First-principles data

formula & symmetry & method & remark & E$_m$ (H_i, 3D) [eV] \\
\hline
TbB3O6 & C2/c & r²SCAN (on a learned potential's structures, which DFT didn't relax again where its forces were small, with any size correction from that potential's own relaxations) & here with no correction for the supercell's size & 1.24 \\